First-principles data

| formula | symmetry | functional | remark | result |
|---|---|---|---|---|
| Ta₂NaKO₅F₂ | #46 | DFT-r2SCAN | - | cell volume V 597.1 Å³; number of formula units Z 4 |
| GaLuC | #63 | r2SCAN+rVV10 | - | cell volume V 178.1 Å³; number of atoms in the cell 12; volume per atom 14.84 Å³ |
| SnCdCu₂Se₃Te | #40 | PET-OMAD-S (machine-learned potential) | - | cell volume V (32 atoms) 810.4 Å³ |
| NiPtSi | #131 | DFT (LDA) | - | cell volume V (6 atoms) 81.81 Å³ |
| GeSiO₄ | #9 | rigid-ion Morse (force field) | doubtful: it relaxed to a cell whose proportions differ from the given one's by over 8% | cell volume V 987.0 Å³; number of formula units Z 8; volume per atom 20.56 Å³ |
| K3Cu3Nb2Se8 | C2/c | r2SCAN+rVV10 | - | cell volume V (Z = 4) 1716 Å³; volume per atom 26.81 Å³ |
| PtTiCaSrO₆ | #82 | DFT-HSE06 | - | cell volume V 232.8 Å³; number of formula units Z 2 |
| C₇H₇ClO₄ | #2 | SevenNet-0+D3(BJ) (machine-learned potential) | - | cell volume V 399.8 Å³; number of atoms in the cell 38 |
| GaAuTe₂ | #122 | DFT-PBEsol | - | cell volume V 472.1 Å³; number of atoms in the cell 16 |
| cubic aluminum antimonide | - | DFT-PBE | - | cell volume V (Z = 4) 241.1 Å³; volume per atom 30.13 Å³ |
| Ga₄InIr₃La₂ | #115 | DFT-r2SCAN | - | cell volume V (10 atoms) 198.1 Å³; volume per atom 19.81 Å³ |
| MgZn4Se5 | I-4m2 | vdW-DF2 | - | cell volume V 521.1 Å³; number of formula units Z 2 |